First-principles data

LaNi<sub>2</sub>Rh<sub>3</sub> (No. 191); r2SCAN; r2SCAN-calculated hydrogen adsorption energy ΔE_H -0.81 eV; CO adsorption energy (r2SCAN) -2.726 eV; r²SCAN adsorption energy difference ΔE_H − ΔE_CO 1.91 eV
(10-11) V<sub>2</sub>WC<sub>3</sub> surface (No. 194); r2SCAN; surface energy γ 3.13 J/m^2